Computed values

* MoGeSi (I4mm, #107): PET-OMAD-S (machine-learned potential) cell volume V (6 atoms) 84.18 Å³
* HfSiO₄ (I4₁/amd, #141): OFR2 cell volume V 256.4 Å³, number of atoms in the cell 24, volume per atom 10.68 Å³
* SiHBr3 (P63): PET-OMAD-S+D3(BJ) (machine-learned potential) (remark: doubtful: it relaxed to a cell whose proportions differ from the given one's by over 8%) cell volume V 265.7 Å³, number of atoms in the cell 10
* NiGeWO₆ (P2₁/c, #14): r2SCAN+U cell volume V 374.4 Å³, number of atoms in the cell 36
* GeSeTe (P3m1, #156): optB88-vdW cell volume V (3 atoms) 78.12 Å³
* rock-salt ScBi (Fm-3m): GGA-PBEsol cell volume V 209.4 Å³, number of formula units Z 4
* Au₂MgS₂ (P-1, #2): r2SCAN+rVV10 cell volume V (80 atoms) 1722 Å³
* BiAsSe₃ (R3m, #160): r2SCAN+D4 cell volume V (hexagonal axes) 392.2 Å³, number of formula units Z 3
* α-Y: r²SCAN cell volume V (2 atoms) 66.94 Å³
* BaFe2N2 (Pmmn): r²SCAN cell volume V 156.3 Å³, number of atoms in the cell 10, volume per atom 15.63 Å³
* AlZn₃Hf₂ (P6₃/mmc, #194): r²SCAN cell volume V (Z = 2) 195.7 Å³, volume per atom 16.31 Å³
* MgO₂H₂ (P31m, #157): r2SCAN+D3 cell volume V 113.7 Å³, number of formula units Z 3
* In5PAs4 (I-4): LDA cell volume V 538.5 Å³, number of atoms in the cell 20, volume per atom 26.92 Å³
* Co₇Na₄O₁₄ (P-6, #174): r2SCAN+U cell volume V 527.0 Å³, number of formula units Z 2
* ZnGeO₃ (P2₁/m, #11): MACE-MPA-0+D3(BJ) (machine-learned potential) cell volume V 124.0 Å³, number of atoms in the cell 10
* Cu₂PtLa (R3m, #160): PET-OMat-S (machine-learned potential) cell volume V (hexagonal axes, Z = 3) 236.7 Å³, volume per atom 19.72 Å³